Computed values

With MACE-MPA-0 (machine-learned potential), we obtain for HfTa3O8 (P4/mmm, No. 123) a unit-cell volume (Z = 1) of 126.7 Å³.

With PET-MAD-S 1.6 (machine-learned potential), we obtain for HgInGa4S8 (P-42m, No. 111) (remark: doubtful: it relaxed to a cell whose proportions differ from the given one's by over 8%) a cell volume of 320.0 Å³ and a number of atoms in the cell of 14.

With DFT (r2SCAN), we obtain for Si2AsPH2 (P2_1, No. 4) a volume of the conventional unit cell (12 atoms) of 199.7 Å³.

With DFT (r2SCAN), we obtain for LaCO (C2/m, No. 12) a unit cell volume of 207.6 Å³ and a number of atoms in the cell of 12.

With r2SCAN+U, we obtain for CoRuCl6 (C2) a unit cell volume of 394.7 Å³, a number of formula units Z of 2 and a volume per atom of 24.67 Å³.

With DFT (r2SCAN), we obtain for BaMg3Ir (Pm-3m, No. 221) a volume of the conventional unit cell of 135.1 Å³ and a number of atoms in the cell of 5.

With DFT-PBEsol, we obtain for HfCu2 (I4/mmm, No. 139) a unit cell volume of 87.42 Å³, a number of formula units Z of 2 and a volume per atom of 14.57 Å³.

Calculations on Li3Al2 (R-3m) with DFT-PBE yield a conventional cell volume (hexagonal axes, 15 atoms) of 241.7 Å³.

With PET-OMat-S (machine-learned potential), we obtain for B2 AlPt (Pm-3m) a unit-cell volume (Z = 1) of 29.52 Å³ and a volume per atom of 14.76 Å³.

Calculations on Sc3Ga3WO12 (R3, No. 146) with PET-MAD-S 1.6+D3(BJ) (machine-learned potential) yield a conventional cell volume (hexagonal axes, Z = 3) of 613.1 Å³ and a volume per atom of 10.76 Å³.

With DFT-PBE, we obtain for MnVO3 (R-3, No. 148) a volume of the unit cell (hexagonal axes, Z = 6) of 309.6 Å³ and a volume per atom of 10.32 Å³.

Calculations on Cu2Ti5O11 (P-1, No. 2) with r2SCAN+U yield a volume of the conventional unit cell of 467.3 Å³, a number of formula units Z of 2 and a volume per atom of 12.98 Å³.